{"compound": "Ti3Co2Ga3 intermetallic", "space_group": "#115", "method": "r2SCAN", "unit cell volume (Z = 1) [Å³]": 112.6}
{"compound": "Hf2Si", "space_group": "I4/mcm", "method": "PET-OMAD-S (machine-learned potential)", "unit cell volume (Z = 4) [Å³]": 218.7}
{"compound": "Ge3Si5", "space_group": "#8", "method": "GFN1-xTB (tight binding)", "unit cell volume [Å³]": 365.7, "number of formula units Z": 2, "volume per atom [Å³]": 22.86}
{"compound": "RbCuO", "space_group": "I4/mmm", "method": "PBE+D3(BJ)", "unit cell volume [Å³]": 521.7, "number of formula units Z": 8}
{"compound": "In5As2Sb3", "space_group": "Imm2", "method": "PET-OMAD-S (machine-learned potential)", "unit cell volume [Å³]": 638.4, "number of atoms in the cell": 20}
{"compound": "Ga2SiSe", "space_group": "#122", "method": "r2SCAN+rVV10", "unit cell volume (16 atoms) [Å³]": 366.2}
{"compound": "CoSiO3", "space_group": "R-3", "method": "PBE+U", "unit cell volume (hexagonal axes, 30 atoms) [Å³]": 276.3, "volume per atom [Å³]": 9.210}
{"compound": "Mg8SiSn3", "space_group": "#221", "method": "HSE06", "unit cell volume [Å³]": 295.6, "number of formula units Z": 1}
{"compound": "HgMg3S2Se2", "space_group": "Cmm2", "method": "PET-OMat-S (machine-learned potential)", "unit cell volume [Å³]": 413.8, "number of formula units Z": 2, "volume per atom [Å³]": 25.86}
{"compound": "LiSrZnAlO4", "space_group": "#82", "method": "r2SCAN", "unit cell volume (16 atoms) [Å³]": 190.4}
{"compound": "barium niobium sulfide BaNbS3", "space_group": "#221", "method": "r2SCAN", "unit cell volume (Z = 1) [Å³]": 116.0}
{"compound": "α-zinc molybdate", "method": "PBE", "unit cell volume [Å³]": 548.6, "number of atoms in the cell": 36}
{"compound": "actinium oxychloride (AcOCl)", "space_group": "#129", "method": "r2SCAN", "unit cell volume (Z = 2) [Å³]": 129.4}
{"compound": "CZTS (Cu2ZnSnS4)", "space_group": "#39", "method": "PET-OMat-S (machine-learned potential)", "unit cell volume [Å³]": 659.2, "number of formula units Z": 4, "volume per atom [Å³]": 20.60}
{"compound": "C16H22N8NiO10", "space_group": "P-1", "method": "r2SCAN+rVV10", "unit cell volume [Å³]": 513.0, "number of atoms in the cell": 57}
{"compound": "NbAu4 intermetallic", "space_group": "#87", "method": "r2SCAN-L", "unit cell volume (Z = 2) [Å³]": 178.1}
{"compound": "ZrAuGa intermetallic", "space_group": "#216", "method": "N12", "unit cell volume (12 atoms) [Å³]": 241.3}
{"compound": "vanadium tantalum niobium oxide V2TaNbO8", "space_group": "#71", "method": "r2SCAN", "unit cell volume [Å³]": 265.0, "number of formula units Z": 2, "volume per atom [Å³]": 11.04}
{"compound": "ZrTi3N2", "space_group": "Amm2", "method": "PET-MAD-S 1.6 (machine-learned potential)", "unit cell volume [Å³]": 158.8, "number of formula units Z": 2, "volume per atom [Å³]": 13.24}
{"compound": "HfZrGe2O8", "space_group": "#25", "method": "PBEsol", "unit cell volume [Å³]": 125.7, "number of atoms in the cell": 12}
{"compound": "hafnium boride Hf3B", "space_group": "#62", "method": "r2SCAN", "unit cell volume (Z = 4) [Å³]": 286.2, "volume per atom [Å³]": 17.89}
{"compound": "NbSSe", "space_group": "#164", "method": "vdW-DF-cx", "unit cell volume (Z = 2) [Å³]": 122.4}
{"compound": "Mg9W12(OH)2S24I4Cl12", "space_group": "P3", "method": "r2SCAN", "unit cell volume [Å³]": 1494, "number of atoms in the cell": 65}
{"compound": "Cu3Mn3Te8", "space_group": "R-3m", "method": "r2SCAN", "unit cell volume (hexagonal axes, Z = 3) [Å³]": 1059}
{"compound": "scandium molybdenum oxide ScMo2O6", "space_group": "#4", "method": "r2SCAN+U", "unit cell volume (18 atoms) [Å³]": 209.3}
{"compound": "AlAg intermetallic", "space_group": "#51", "method": "EAM (force field)", "unit cell volume (4 atoms) [Å³]": 67.93, "volume per atom [Å³]": 16.98}
{"compound": "lanthanum indium selenide La3In2Se5", "space_group": "#65", "method": "rev-vdW-DF2", "unit cell volume (Z = 2) [Å³]": 576.2, "volume per atom [Å³]": 28.81}
{"compound": "barium iron fluoride Ba2FeF6", "space_group": "#139", "method": "r2SCAN+U", "unit cell volume (Z = 2) [Å³]": 276.3}
{"compound": "Mg5Au intermetallic", "space_group": "#123", "method": "PBEsol", "unit cell volume (6 atoms) [Å³]": 125.6}
{"compound": "La4PtSn3", "space_group": "Pmm2", "method": "r2SCAN", "unit cell volume [Å³]": 245.4, "number of formula units Z": 1}
{"compound": "zinc mercury sulfide ZnHgS2", "space_group": "#115", "method": "PBEsol", "unit cell volume (4 atoms) [Å³]": 88.34, "volume per atom [Å³]": 22.09}
{"compound": "SnSi3O8", "space_group": "#12", "method": "PBEsol", "unit cell volume [Å³]": 213.5, "number of atoms in the cell": 24}